First-principles data

Crystal	Symmetry	Method	Remark	ΔH_mix relative to VNbO4 (Cmm2) and TiNbO4 (Cmm2) [meV atom⁻¹]
Nb2VTiO8	Immm	hybrid DFT (HSE06)	doubtful: the cell and its end members may not have kept one structure	-27.29